First-principles data

Ba3ZnTiWO9 (P3m1), gap: own, wavelength: 589, thickness: 500 by r2SCAN with independent particles and r2SCANh's gap → spread of the onset of absorption between polarisations 0.03 eV, absorption coefficient at 589 nm 0.00 per μm, limiting solar efficiency of a film 500 nm thick 0.0 %, electronic permittivity by independent particles 4.70, Abbe number 24.7